## Rb3PdH5 in P4/mbm, tetragonal, substitutional Cd on the Rb site (Cd_Rb), site 4h at 0.18 0.68 0.5
r2SCAN with HSE06 band edges results
emission bandwidth at room temperature for hole capture by a center of charge -1: 0.68 eV